Q: What does r2SCAN meta-GGA give for GdLuO3 (gadolinium lutetium oxide) (space group Pnma, orthorhombic)?
A: The magnetization M is 0.00 μB/atom.

Q: What does r2SCAN+U+rVV10 give for RbTiBr3 (space group P-1)?
A: The magnetization M is 0.00 μB/atom.

Q: What does r2SCAN+rVV10 give for Cs5AuI4 (cesium gold iodide) (space group C2/m, monoclinic)?
A: The magnetization M is 0.00 μB/atom.

Q: What does r2SCAN+rVV10 give for CsInI2 (cesium indium iodide) (space group Pnma, orthorhombic)?
A: The magnetization M is 0.00 μB/atom.